Calculated properties

Calculations on MnAlGe (Cm) with DFT-r2SCAN yield an unscreened plasma frequency of 3.92 eV, a square root of the mean-square Fermi velocity of 5.38 ×10⁵ m/s, a figure of merit ρ0λ of 18.2 ×10⁻¹⁶ Ω m², a lowest Drude plasma frequency of 2.40 eV, a maximum plasma energy ħω_p of 5.62 eV and a ρλ along the most favorable axis of 9.44 ×10⁻¹⁶ Ω m².
With DFT-r2SCAN, we obtain for BaPtCuZn (R3m) an Im ε_inter at ħω = 3 eV of 6.4 and an Im ε_inter at ħω = 5 eV of 4.7.